Q: What does HSE06 give for a (110) slab of WSiO₅ (C2/c) (Si-terminated, with 2 O beneath, from the bulk band edges)?
A: The surface electron affinity is 5.39 eV.

Q: What does r2SCAN give for LaTiNbO₆ (C2)?
A: The formation energy per atom is -3.38 eV per atom.

Q: What does r2SCAN+rVV10 give for TlHfPS5 (P-1)?
A: The elastic constant C45 is -3.2 GPa, the elastic constant C46 is 1.6 GPa and the elastic constant C56 is -1.0 GPa.

Task: estimate the HSE06 result for ZrAuLi (I4mm) (on the lattice of ZrAuCu) (remark: doubtful: the average over energy may be far from the value at the Fermi level itself, and can even change the other way).
Answer: D(E) averaged from about 0.2 eV below to about 0.2 eV above E_F 0.183 states/eV per atom